Simulation summary

r2SCAN meta-GGA run on Pd2CdAs in Cmcm finished: unit cell volume (16 atoms) = 271.8 Å³
GFN1-xTB (tight binding) run on W2S3Se in P2_1/m, no. 11 (remark: doubtful: it relaxed to a cell whose proportions differ from the given one's by over 8%) finished: unit cell volume = 210.0 Å³, number of formula units Z = 2
SevenNet-l3i5+D3(BJ) (machine-learned potential) run on Li2ZnGeS4 in Ama2, no. 40 finished: unit cell volume = 620.3 Å³, number of atoms in the cell = 32
r2SCAN meta-GGA run on Li5TlCl8 in Cmmm, no. 65 finished: unit cell volume (Z = 2) = 566.4 Å³, volume per atom = 20.23 Å³
r2SCAN meta-GGA run on La2Ni5B4 in C2/m, no. 12 finished: unit cell volume (Z = 2) = 277.9 Å³
DFT (PBEsol) run on BaLi2O2 in I4_1/amd, no. 141 finished: unit cell volume (Z = 4) = 312.5 Å³
SevenNet-l3i5 (machine-learned potential) run on BiSb3Te6 in Imm2, no. 44 finished: unit cell volume = 661.0 Å³, number of formula units Z = 2
DFT (PBEsol) run on antiperovskite Ti3InC finished: unit cell volume (5 atoms) = 74.09 Å³, volume per atom = 14.82 Å³
r2SCAN meta-GGA run on SrIn(PO4)2 in C2/m finished: unit cell volume (Z = 2) = 331.0 Å³, volume per atom = 13.79 Å³
DFT (PBEsol) run on Fr2Cs2CuBr3 in Cmmm finished: unit cell volume (16 atoms) = 763.2 Å³
MACE-MPA-0+D3(BJ) (machine-learned potential) run on ScGaO3 in Pmn2_1, no. 31 finished: unit cell volume (20 atoms) = 220.4 Å³
HSE06 hybrid DFT run on Sr5CaGa4As8 in C2, no. 5 finished: unit cell volume = 958.4 Å³, number of atoms in the cell = 36